- Ti₂ZrCaO₇ (C2): r2SCAN meta-GGA me* (DOS) 7.3 m_e, effective density of states at the conduction band edge at 300 K 4.9e+20 cm⁻³, energy of the next conduction band above the lowest one 0.05 eV, effective hole mass 2.9 m_e, m*_DOS,h 3.5 m_e, effective density of states in the valence band at 300 K 1.7e+20 cm⁻³
- NH₄ScAs₂O₇ (P2₁/c): r2SCAN meta-GGA me* (DOS) 0.61 m_e, effective density of states at the conduction band edge at 300 K 1.2e+19 cm⁻³, energy of the next conduction band above the lowest one 0.48 eV, effective hole mass 5.2 m_e, m*_DOS,h 5.7 m_e, effective density of states in the valence band at 300 K 3.4e+20 cm⁻³
- RbLiMoO4 (Cc): r2SCAN meta-GGA me* (DOS) 18 m_e, effective density of states at the conduction band edge at 300 K 2e+21 cm⁻³, energy of the next conduction band above the lowest one 0.00 eV, effective hole mass 9.3 m_e, m*_DOS,h 11 m_e, effective density of states in the valence band at 300 K 9.4e+20 cm⁻³
- C16H17NO6 (P-1): r2SCAN+rVV10 me* (DOS) 15 m_e, effective density of states at the conduction band edge at 300 K 1.4e+21 cm⁻³, energy of the next conduction band above the lowest one 0.08 eV, effective hole mass 12 m_e, m*_DOS,h 7.8 m_e, effective density of states in the valence band at 300 K 5.4e+20 cm⁻³
- PuLiRbBr₅ (C2/c): r2SCAN+rVV10 me* (DOS) 12 m_e, effective density of states at the conduction band edge at 300 K 1e+21 cm⁻³, spacing of the two lowest conduction bands in the spin channel of the CBM 0.00 eV, separation between Ec↑ and Ec↓ 1.66 eV, m*_DOS,h 18 m_e, effective density of states in the valence band at 300 K 1.9e+21 cm⁻³
- EuNaAsS₄ (Ama2): r2SCAN meta-GGA me* (DOS) 1.4 m_e, effective density of states at the conduction band edge at 300 K 4.1e+19 cm⁻³, spacing of the two lowest conduction bands in the spin channel of the CBM 0.30 eV, m*_DOS,h 20 m_e, effective density of states in the valence band at 300 K 2.3e+21 cm⁻³, E(VB) − E(VB−1) in the spin channel of the valence-band maximum 0.00 eV
- Ba₂VO₉P₂ (C2/c): r2SCAN+U me* (DOS) 12 m_e, effective density of states at the conduction band edge at 300 K 1.1e+21 cm⁻³, spacing of the two lowest conduction bands in the spin channel of the CBM 0.00 eV, separation between Ec↑ and Ec↓ 0.72 eV, effective hole mass 21 m_e, m*_DOS,h 12 m_e
- Ni₂O₅S (I4₁/amd): r2SCAN+U me* (DOS) 21 m_e, effective density of states at the conduction band edge at 300 K 2.4e+21 cm⁻³, spacing of the two lowest conduction bands in the spin channel of the CBM 0.00 eV, effective hole mass 5.2 m_e, m*_DOS,h 6.1 m_e, effective density of states in the valence band at 300 K 3.7e+20 cm⁻³
- Cs3Na2PuBr9 (P-3m1): r2SCAN+rVV10 me* (DOS) 9.6 m_e, effective density of states at the conduction band edge at 300 K 7.5e+20 cm⁻³, spacing of the two lowest conduction bands in the spin channel of the CBM 0.20 eV, effective hole mass 2.9 m_e, m*_DOS,h 8.1 m_e, effective density of states in the valence band at 300 K 5.8e+20 cm⁻³
- AgPbPuCl6 (P42nm): r2SCAN+rVV10 me* (DOS) 16 m_e, effective density of states at the conduction band edge at 300 K 1.6e+21 cm⁻³, spacing of the two lowest conduction bands in the spin channel of the CBM 0.00 eV, separation between Ec↑ and Ec↓ 1.60 eV, m*_DOS,h 26 m_e, effective density of states in the valence band at 300 K 3.4e+21 cm⁻³
- PbRb₂Cl₄F₂ (C2/m): r2SCAN+rVV10 me* (DOS) 1.3 m_e, effective density of states at the conduction band edge at 300 K 3.6e+19 cm⁻³, energy of the next conduction band above the lowest one 4.61 eV, effective hole mass 1.8 m_e, m*_DOS,h 4.5 m_e, effective density of states in the valence band at 300 K 2.4e+20 cm⁻³
- CrPbF₅ (C2/c): r2SCAN+U me* (DOS) 8.8 m_e, effective density of states at the conduction band edge at 300 K 6.5e+20 cm⁻³, spacing of the two lowest conduction bands in the spin channel of the CBM 0.00 eV, effective hole mass 6.5 m_e, m*_DOS,h 7.2 m_e, effective density of states in the valence band at 300 K 4.8e+20 cm⁻³
- perovskite TiLaO₂N (Imma): r2SCAN meta-GGA me* (DOS) 2.7 m_e, effective density of states at the conduction band edge at 300 K 1.1e+20 cm⁻³, energy of the next conduction band above the lowest one 0.00 eV, effective hole mass 1.1 m_e, m*_DOS,h 1.9 m_e, effective density of states in the valence band at 300 K 6.4e+19 cm⁻³
- Sn₂ScCuS₅ (Cmc2₁): r2SCAN meta-GGA me* (DOS) 1.4 m_e, effective density of states at the conduction band edge at 300 K 4e+19 cm⁻³, energy of the next conduction band above the lowest one 0.16 eV, effective hole mass 1.1 m_e, m*_DOS,h 2.3 m_e, effective density of states in the valence band at 300 K 9e+19 cm⁻³
- Cr₄Bi₃YO₁₂ (Pm): r2SCAN+U me* (DOS) 3.0 m_e, effective density of states at the conduction band edge at 300 K 1.3e+20 cm⁻³, spacing of the two lowest conduction bands in the spin channel of the CBM 0.00 eV, effective hole mass 2.1 m_e, m*_DOS,h 3.2 m_e, effective density of states in the valence band at 300 K 1.4e+20 cm⁻³
- Ag2Cr2O7 (C2/m): r2SCAN meta-GGA me* (DOS) 4.6 m_e, effective density of states at the conduction band edge at 300 K 2.5e+20 cm⁻³, energy of the next conduction band above the lowest one 0.16 eV, effective hole mass 1.9 m_e, m*_DOS,h 5.7 m_e, effective density of states in the valence band at 300 K 3.4e+20 cm⁻³